With DFT (r2SCAN), we obtain for Ta1 W5 (Cmmm) (-3.6% uniaxial strain along [001]) a longest Ta–neighbour distance in the first coordination sphere of 2.806 angstrom and a mean ε_trans of 1.209 %.
Calculations on Cs1 Ge1 S5 Ta1 (P-1) (+2.4% biaxial strain in the (001) plane) with DFT (r2SCAN) yield a longest Ta–neighbour distance in the first coordination sphere of 2.659 angstrom and an out-of-plane strain normal to (001) of -1.740 %.